Au$_{2}$Ca$_{3}$ [R$\bar{3}$] / DFT-r2SCAN / interband contribution to ε$_{2}$ at 3 eV 2.1 / interband contribution to ε$_{2}$ at 5 eV 4.7
IrLu [P6$_{3}$/mmc] / DFT-HSE06 / average DOS within approximately ±0.2 eV of the Fermi level 0.503 states/eV per atom / mean carrier speed at the Fermi energy 3.607 10⁵ m/s
SrNiCuGa [R3m] / DFT-r2SCAN / L* value 77 / CIELAB a* (+ red, − green) 2 / CIELAB b* 3 / C*$_{ab}$ 3
La$_{2}$Pt$_{4}$RhSn$_{3}$ [P$\bar{4}$m2] / DFT-r2SCAN / mean Bader charge on lanthanum atoms 1.60 e / mean Bader charge on rhodium atoms -0.46 e / mean Bader charge on platinum atoms -1.05 e / mean Bader charge on tin atoms 0.49 e
BBaKO$_{8}$P$_{2}$ [Cc] / DFT-r2SCAN / mean Bader charge on potassium atoms 0.89 e / mean Bader charge on barium atoms 1.71 e / mean Bader charge on boron atoms 2.47 e / mean Bader charge on phosphorus atoms 3.87 e / mean Bader charge on oxygen atoms -1.60 e
F$_{11}$Hf$_{2}$La [Ibam], at 300 K / DFT-r2SCAN / 50% quantile of the κ$_{L}$-weighted phonon frequency distribution 56 cm-1 / 90% quantile of the κ$_{L}$-weighted phonon frequency distribution 247 cm-1
FrRb$_{2}$TaTe$_{4}$ [I$\bar{4}$2m] / DFT-r2SCAN / calculated max. energy gap near E$_{F}$ 1.659 eV / calculated energy gap between occupied and unoccupied states 1.659 eV
fluorite CaF$_{2}$, complex formed by Y incorporated on the Ca sublattice and Na incorporated on the Ca sublattice (Y$_\text{Ca}$–Na$_\text{Ca}$) / DFT-r2SCAN (remark: the host may rearrange around Na_Ca–Y_Ca(-2); the host may rearrange around Y_Ca(-1)) / binding energy of the complex for (Na$_\text{Ca}$-Y$_\text{Ca}$) (q = -2) from Na$_\text{Ca}$ (q = -1) + Y$_\text{Ca}$ (q = -1) (energy cost of separating the pair) -0.29 eV
KMo$_{2}$O$_{8}$Pu [P$\bar{3}$m1] / r2SCAN+U / atomic volume 19.4 Å³/atom
YWN3 [R3c] / DFT-r2SCAN / cohesive energy per atom with spin-orbit coupling (SOC) 6.38 eV atom⁻¹
CuTe(001)/Te$_{2}$O$_{5}$(10$\bar{1}$) contact, lattice match 2 / r2SCAN+rVV10 with HSE06 band edges (remark: this method failed a lab check: a barrier's change between two metals on one substrate) / Φ$_{Bn}$ 0.288 eV / Φ$_{Bp}$ 3.05 eV
AgAuSn8 [C222] / SCAN (remark: doubtful: it includes the strain energy of another functional's geometry) / ΔH$_{f}$ 0.02 eV atom⁻¹
KRhSe$_{2}$ [R$\bar{3}$m], -1% uniaxial strain along [0001] / DFT-r2SCAN / conduction-band effective mass 0.34 m₀
vacancy-ordered double perovskite Cl$_{6}$K$_{2}$Ti [Fm$\bar{3}$m] / r2SCAN+rVV10 / electron DOS mass m$_{de}$ 10 m₀ / CB effective density of states at room temperature 8.2e+20 per cm³ / CB1–CB2 separation 0.00 eV / hole eff. mass 1.8 m₀ / hole DOS effective mass 7.0 m₀ / 300 K effective density of valence-band states N$_{V}$ 4.7e+20 per cm³
ZrAg2Zn3 [P4/mmm] / DFT-r2SCAN / ρλ along the worst axis 22.6 ×10⁻¹⁶ Ω m²
Ca3ZnGa3Ge2 [P-62m] / DFT-r2SCAN / first-neighbor distance r(Ga–Ge) 2.73 Å / first-neighbor distance r(Zn–Ga) 2.76 Å / first-neighbor distance r(Ca–Zn) 2.94 Å
K$_{3}$Np$_{2}$S$_{6}$Tl [C2/m] / r2SCAN+rVV10 / calculated minimum direct band gap 0.72 eV / calculated band-gap energy (incl. SOC) 0.65 eV
AlSSbSi [P3m1] / rev-vdW-DF2 / ΔH$_{f}$ -0.38 eV atom⁻¹
Cd$_{2}$HgS$_{2}$Te [P3m1] / PET-OMat-S (machine-learned potential) (remark: without LO-TO splitting) / highest optical phonon frequency at Γ 272 cm-1
PdAl [P213], Cd substituting for Al, 1 in 16 / PET-MAD-S 1.6 (machine-learned potential) / energy of substitution 1.36 eV
LiNi$_{2}$O$_{5}$P [Cc] / r2SCAN+U / ΔH$_{f}$ -1.91 eV atom⁻¹
ThCr2Si2-type Co$_{2}$P$_{2}$Sr [I4/mmm] / DFT-r2SCAN (remark: metallic, and in good metals electrons carry most of the heat) / ratio of bulk modulus to shear modulus 1.75 / compressional wave velocity 5.46 km s⁻¹ / shear sound velocity 3.11 km s⁻¹ / average speed of sound 3.46 km s⁻¹ / Debye temperature θ$_{D}$ 405 K / κ$_{ph}$,min 1.0 W/mK
B27 SiTi / DFT-r2SCAN / lowest q = 0 optical phonon frequency ν$_{opt}$ (minus sign if imaginary) 174.2 cm-1
CaCdHgF6 [Imm2] / DFT-PBEsol / lowest q = 0 optical phonon frequency ν$_{opt}$ (minus sign if imaginary) 79.32 cm-1 / average ε$_{∞}$ 2.947 / directionally averaged long-wavelength refractive index 1.717